First-principles data

Sc6SbSe4 in Cmcm, #63 by r2SCAN => unit cell volume 943.8 Å³, number of formula units Z 4
C2H14Mn2N2O10P2 in P1, #1 by r2SCAN+U+rVV10 => unit cell volume (Z = 1) 270.7 Å³
In4PbGe3Te4 in Pm, #6 by rVV10 => unit cell volume 413.5 Å³, number of formula units Z 1
Sc5Pt4Si6 in Immm, #71 by r2SCAN => unit cell volume (30 atoms) 496.8 Å³
B2SbAs in Cm by r2SCAN => unit cell volume 381.1 Å³, number of formula units Z 6
chromium monoboride in Cmcm, #63 by r2SCAN+rVV10 => unit cell volume 65.76 Å³, number of atoms in the cell 8
NaLiPt2Al2 in P-3m1 by r2SCAN+rVV10 => unit cell volume 89.34 Å³, number of formula units Z 1
Ti2NbN3 in P-3m1 by AM05 => unit cell volume (Z = 1) 58.63 Å³
ordered SnS1.75Se0.25 in P3m1, #156 by PET-MAD-S 1.6+D3(BJ) (machine-learned potential) => unit cell volume (12 atoms) 279.0 Å³
TaW6 in Fmmm, #69 by PET-OMAD-S (machine-learned potential) => unit cell volume (28 atoms) 446.3 Å³
ZrFe3 in P-4m2, #115 by r2SCAN => unit cell volume (Z = 3) 171.0 Å³
Sr3YV2O8 in Cm, #8 by r2SCAN => unit cell volume 363.2 Å³, number of formula units Z 2, volume per atom 12.97 Å³
Al2NbVO8 in Pmma, #51 by PET-MAD-S 1.6 (machine-learned potential) => unit cell volume 277.1 Å³, number of atoms in the cell 24
CoNi2Al3 in P4/mmm, #123 by CHGNet 0.3.0 (machine-learned potential) => unit cell volume (Z = 2) 142.6 Å³, volume per atom 11.88 Å³
Ta3W5 in Pmm2 by r2SCAN+SOC => unit cell volume 134.8 Å³, number of formula units Z 1
fcc gold by rSCAN => unit cell volume (4 atoms) 71.10 Å³, volume per atom 17.78 Å³